Within PET-OMAD-S (machine-learned potential), Ca4Te3S [Pm-3m] is found to have a volume of the conventional unit cell of 232.5 Å³ and a number of formula units Z of 1.
Within PBE+D3(BJ), Ta2PdS6 [C2/m] is found to have a volume of the conventional unit cell of 335.8 Å³ and a number of formula units Z of 2.
Within DFT-PBEsol, spinel CoRh2O4 is found to have a volume of the conventional unit cell (56 atoms) of 598.6 Å³.
LaRh6Ge3As [P-6m2] was studied in DFT (r2SCAN), where its volume of the conventional unit cell equals 173.6 Å³, its number of formula units Z equals 1 and its volume per atom equals 15.78 Å³.
TaMo2CrN4 [P3m1] was studied in DFT (LDA) (remark: doubtful), where its volume of the conventional unit cell equals 75.74 Å³ and its number of formula units Z equals 1.
Within PET-OMat-S (machine-learned potential), CaMgS2 [R-3m] is found to have a volume of the conventional unit cell (hexagonal axes, 12 atoms) of 245.7 Å³.
Within PET-OMAD-S (machine-learned potential), PbHgS2 [I4/mcm] is found to have a volume of the conventional unit cell of 352.3 Å³ and a number of atoms in the cell of 16.
Li2Mg5In2O9 [C2/m] was studied in r²SCAN+rVV10, where its volume of the conventional unit cell equals 354.2 Å³ and its number of atoms in the cell equals 36.
SrNiSi3 [I4mm] was studied in DFT (r2SCAN), where its volume of the conventional unit cell (Z = 2) equals 170.2 Å³.
KAgO [I4/mmm] was studied in DFT-PBE, where its volume of the conventional unit cell (24 atoms) equals 553.7 Å³.
Pb5HgSe3Te3 [P3m1] was studied in DFT-PBEsol, where its volume of the conventional unit cell (Z = 1) equals 355.4 Å³.
MoIr [P4/mmm] was studied in PET-OMat-S (machine-learned potential), where its volume of the conventional unit cell equals 29.94 Å³ and its number of atoms in the cell equals 2.
RbGaIn2Cl6 [R3] was studied in DFT-PBEsol, where its volume of the conventional unit cell (hexagonal axes) equals 898.8 Å³ and its number of formula units Z equals 3.
Within Stillinger-Weber (force field), Hg2Zn8S2Te3Se5 [C2] is found to have a volume of the conventional unit cell of 995.4 Å³ and a number of atoms in the cell of 40.
Within DFT (r2SCAN), NaAg3Hf2O6 [P6322] is found to have a volume of the conventional unit cell (Z = 2) of 350.2 Å³.
PbSnSTe [I-4m2] was studied in r²SCAN+rVV10, where its volume of the conventional unit cell (16 atoms) equals 468.7 Å³.